Computed values

We ran r²SCAN+SOC on Ba6N3Br2Cl (C2/m) and found that its band gap Eg including spin-orbit coupling (r2SCAN) is 1.23 eV.
We ran HSE06+SOC on electrons in Sr4As2O (I4/mmm) and found that its Seebeck coefficient at room temperature and a carrier concentration of 1e+18 cm⁻³ is -353 uV/K, its Seebeck coefficient at room temperature and a carrier concentration of 1e+19 cm⁻³ is -168 uV/K and its Seebeck coefficient at room temperature and a carrier concentration of 1e+20 cm⁻³ is -49 uV/K.
When tetragonal NbAs (I4₁md) (shear strain of +5.4% between the [100] and [001] directions) is calculated with r²SCAN, the lowest zone-centre optic mode frequency (negative when imaginary) is 147.4 cm⁻¹.
We ran r²SCAN on AgGaCr2O8·2H2O (P-1) and found that its density of states effective mass for electrons is 4.8 m_0, its NC (300 K) is 2.6e+20 cm⁻³, its ΔE to next CB is 0.20 eV, its mh is 13 m_0, its density of states effective mass of holes is 10 m_0 and its hole effective density of states (Nv) at room temperature is 8.3e+20 cm⁻³.
When SrCrIrP2 (I-4m2) is calculated with r²SCAN, the D(EF) is 0.34 per eV per atom.
We ran r²SCAN on La on Zr's site next to N on O's site in monoclinic ZrO2 (P21/c) and found that its metastable (+3/+2) defect level above the top of the valence band is 0.97 eV, its metastable (+2/+1) defect level above the top of the valence band is 0.70 eV, its metastable (0/−1) defect level above the top of the valence band is 1.63 eV and its metastable (−1/−2) defect level above the top of the valence band is 1.40 eV.
We ran r²SCAN on orthorhombic BaCu₃O₄ (Cmmm) and found that its electron effective mass m* is 1.10 m_0.
We ran r²SCAN on cubic TiAuAl (F4̄3m) and found that its mean onsite force constant of the titanium atoms is 168 N/m, its mean onsite force constant of the gold atoms is 182 N/m and its mean onsite force constant of the aluminum atoms is 121 N/m.
We ran r²SCAN on orthorhombic Ca₅Ir (Pnma) and found that its plasma frequency is 2.44 eV, its square root of the mean-square Fermi velocity is 3.51 ×10⁵ m/s, its bulk resistivity × electron mean free path is 30.5 ×10⁻¹⁶ Ω m², its min. plasma freq. is 2.42 eV, its largest intraband plasma frequency is 2.46 eV and its ρλ product along the best axis is 29.5 ×10⁻¹⁶ Ω m².
When a substitutional aluminum impurity at the silicon site in tetragonal Na₅Nd₄Si₄O₁₆F (I4̄) is calculated with r²SCAN with HSE06 band edges (remark: 4f levels left out), the (0/−1) defect level above the top of the valence band is 1.33 eV and the (0/−1) defect level below the bottom of the conduction band is 5.00 eV.
When orthorhombic Sc₃AgS (Pnma) is calculated with r²SCAN, the mean Bader charge on scandium atoms is 1.34 e, the mean Bader charge on silver atoms is -2.25 e and the mean Bader charge on sulfur atoms is -1.76 e.
When amorphous Si58N42 at 2.911 g/cm³ is calculated with r²SCAN+rVV10 (remark: a learned potential made the glass), the Young's modulus E is 212.082 GPa, the mean coordination number ⟨r⟩ is 3.617, the mean nearest-neighbour bond distance is 1.928 Å, the formation energy E_f is -0.639 eV per atom and the pressure is 1.401 GPa.
When a substitutional nitrogen impurity at the oxygen site in monoclinic BaZn₂(PO₄)₂ (P2₁/c) (4e site (0.23, 0.08, 0.8)) is calculated with r²SCAN with HSE06 band edges, the zero-phonon transition energy for electron capture by the q = 0 defect is 3.22 eV, the relaxation energy E_rel (electron capture, initial charge 0) is 1.38 eV, the mean energy of the phonons coupled to electron capture by a center of charge 0 is 75 meV, the free-to-bound emission peak (radiative electron capture, initial q = 0) is 1.84 eV and the spectral width of the emission at room temperature (e⁻ capture, initial q = 0) is 0.80 eV.
When monoclinic C₁₁H₈N₂S (P2₁) is calculated with r²SCAN+rVV10, the theoretical E_gap is 2.98 eV.
When orthorhombic Sr₄GaTaO₈ (Cmmm) is calculated with r²SCAN shifted to the HSE06 gap, the direct absorption onset at α = 1 μm⁻¹ is 5.52 eV, the theoretical excess of the optical onset over the energy gap is 0.35 eV, the direct absorption onset at α = 10 μm⁻¹ is 5.69 eV, the direct-transition absorption coefficient α(589 nm) is 0.00 per μm and the limiting efficiency of a 0.5-micrometre-thick solar cell based on the direct absorption spectrum is 0.0 %.
We ran DD-r²SCANH on tetragonal Ba₂Sr₄TiO₈ (I4/mmm) and found that its theoretical smallest valence-to-conduction band gap at the same k-point is 4.837 eV and its optical transition energy (median) is 10.87 eV.
When Sr2ZnSbAs (Cmc21) is calculated with r²SCAN and r²SCAN+rVV10, the high-frequency dielectric constant is 9.07, the phonon contribution to the static permittivity is 7.12, the index of refraction is 3.01, the optical anisotropy Δn is 0.314, the electronic zero-frequency reflectivity R(0) is 0.251 and the electronic dipole polarizability is 25.8 Å³ per formula unit.
We ran r²SCAN on monoclinic Cs₂PbZnO₄ (Pc) and found that its theoretical E_gap is 1.52 eV.
When NiSb2 on H-terminated diamond(110) is calculated with r²SCAN with HSE06 band edges (remark: this method failed its lab check), the electron injection barrier is 4.90 eV and the hole injection barrier is 0.40 eV.
We ran r²SCAN on monoclinic Co₃RhAs₄ (Pm) and found that its number of electrons in occupied 4p states per As atom is 3.5 and its normalized first moment of the occupied As 4p projected density of states about EF is -4.79 eV.
We ran r²SCAN on the (112̄3) facet of rhombohedral Ca₄TeSe₃ (R3m) and found that its surface energy is 0.51 J m⁻².
When Al4P3As (I-42m) (+2.4% uniaxial strain along [001]) is calculated with PET-OMat-S (machine-learned potential), the volume is 21.7 Å^3/atom.
We ran r²SCAN on monoclinic MnTa₂Se₄ (C2/m) (for T = 300 K) (remark: metallic, and in good metals electrons carry most of the heat; the lattice part leaves out scattering by electrons, so may be too high) and found that its κL,a is 2.0 W m⁻¹ K⁻¹, its lattice thermal conductivity along the b axis is 4.3 W m⁻¹ K⁻¹ and its lattice thermal conductivity along the c axis is 3.4 W m⁻¹ K⁻¹.
We ran r²SCAN on orthorhombic TiNb₂B₄ (Immm) and found that its plasma frequency is 4.25 eV, its square root of the mean-square Fermi velocity is 6.25 ×10⁵ m/s, its bulk resistivity × electron mean free path is 18.2 ×10⁻¹⁶ Ω m², its min. plasma freq. is 4.11 eV, its largest intraband plasma frequency is 4.49 eV and its ρλ product along the best axis is 16.1 ×10⁻¹⁶ Ω m².